compound & symmetry & theory & theoretical absorption edge offset above E$_{g}$ [eV] & photon energy at which the direct absorption coefficient reaches 10 μm⁻¹ [eV] & absorption coefficient at 589 nm from direct transitions [per μm] & ideal PCE at 0.5 μm absorber thickness (direct transitions only) [%] \\
\hline
K$_{2}$ScPuTe$_{4}$ & P2/m & r2SCAN+rVV10 shifted to the HSE06 gap & 0.24 & 2.58 & 1.3 & 20.8 \\
MgGeSe2 & P-3m1 & r2SCAN shifted to the HSE06 gap & 0.38 & 2.40 & 7.8 & 24.3 \\
Ga$_{2}$Te$_{2}$S & Cc & r2SCAN+rVV10 shifted to the HSE06 gap & 0.11 & 2.00 & 12 & 28.9 \\
Sn2SiSe4 & P21/m & r2SCAN+rVV10 shifted to the HSE06 gap & 0.65 & 2.34 & 2.7 & 15.0 \\